First-principles data

Task: estimate the GW (G0W0@r²SCAN) result for Cu2ZnSiSe3S (Cm).
Answer: quasiparticle weight at valence top 0.72 and quasiparticle weight at conduction bottom 0.79